DFT results

Task: estimate the Boltzmann equation in r2SCAN+rVV10 result for CdSiAsP (I212121).
Answer: share of the lattice thermal conductivity that is tunnelling between modes in r2SCAN with dispersion forces at 300 K 0.83 %, ratio of the best direction's lattice thermal conductivity to the worst's at 300 K by the Boltzmann equation in r2SCAN 1.11, lattice thermal conductivity in its worst direction at 300 K by the Boltzmann equation in r2SCAN 8.21 W/(m K), mean width of the phonons, as a share of their frequency, in r2SCAN with dispersion forces at 300 K 1.0 % and mean lattice thermal conductivity at 300 K by the Boltzmann equation in r2SCAN 8.74 W/(m K)